{"formula": "aluminum nitride (AlN)", "case": "S_N-N_i associate", "xc": "r2SCAN", "remark": "the host may rearrange around S_N–N_i(-2)", "metastable transition level ε(−1/−2) measured from the VBM [eV]": 3.26}
{"formula": "InGaZnO4", "sg": "P2/m", "case": "Mg on Zn's site next to N on O's site, an ordered alloy", "xc": "HSE06", "metastable transition level ε(+3/+2) measured from the VBM [eV]": 0.81, "metastable transition level ε(+3/+2) measured down from the CBM [eV]": 2.18, "metastable transition level ε(+2/+1) measured from the VBM [eV]": 1.12, "metastable transition level ε(+2/+1) measured down from the CBM [eV]": 1.86, "metastable transition level ε(+1/0) measured from the VBM [eV]": 0.61, "metastable transition level ε(+1/0) measured down from the CBM [eV]": 2.37}
{"formula": "monoclinic HfO2", "sg": "P21/c", "case": "Nb on Hf's site next to S on O's site", "xc": "HSE06", "remark": "a level of Nb_Hf–S_O may be missing", "metastable transition level ε(+3/+2) measured from the VBM [eV]": 2.24, "metastable transition level ε(+3/+2) measured down from the CBM [eV]": 3.45, "metastable transition level ε(+2/+1) measured from the VBM [eV]": 1.28, "metastable transition level ε(+2/+1) measured down from the CBM [eV]": 4.40}
{"formula": "ordered Hf0.5Zr0.5O2", "sg": "Pc", "case": "Al_Hf-Ga_Hf associate, alloy in an ordered configuration", "xc": "HSE06", "remark": "some electrons of Al_Hf–Ga_Hf(-4) may be the host's own; Al_Hf–Ga_Hf(-4) may not be converged", "metastable transition level ε(−3/−4) measured from the VBM [eV]": 4.90, "metastable transition level ε(−3/−4) measured down from the CBM [eV]": 0.68}
{"formula": "alpha-quartz SiO2", "sg": "P3221", "case": "S on O's site next to interstitial Cu", "xc": "r2SCAN", "remark": "the host may rearrange around S_O–Cu_i(-1)", "metastable transition level ε(0/−1) measured from the VBM [eV]": 4.39}
{"formula": "hexagonal boron nitride", "case": "B_N-Mg_B associate", "xc": "HSE06", "metastable transition level ε(−1/−2) measured from the VBM [eV]": 5.23, "metastable transition level ε(−1/−2) measured down from the CBM [eV]": 0.32}
{"formula": "gallium arsenide (GaAs)", "case": "B_Ga-V_As associate", "xc": "HSE06", "remark": "B_Ga–v_As can rearrange into a lower defect", "metastable transition level ε(+3/+2) measured from the VBM [eV]": 0.34, "metastable transition level ε(+3/+2) measured down from the CBM [eV]": 1.01, "metastable transition level ε(+1/0) measured from the VBM [eV]": 0.97, "metastable transition level ε(+1/0) measured down from the CBM [eV]": 0.38}
{"formula": "zinc-blende ZnSe", "sg": "F-43m", "case": "Al on Zn's site next to a vacancy of Se", "xc": "HSE06", "remark": "the host may rearrange around Al_Zn–v_Se(0); the host may rearrange around Al_Zn–v_Se(-1)", "metastable transition level ε(0/−1) measured from the VBM [eV]": 1.73, "metastable transition level ε(0/−1) measured down from the CBM [eV]": 0.69}
{"formula": "bixbyite indium oxide", "case": "C_O-Ti_In associate", "xc": "HSE06", "remark": "C_O–Ti_In(+7) has rearranged away from the named sites; the host may rearrange around C_O–Ti_In(+7); C_O–Ti_In(+7) may not be converged", "metastable transition level ε(+7/+6) measured from the VBM [eV]": 1.68, "metastable transition level ε(+7/+6) measured down from the CBM [eV]": 0.93}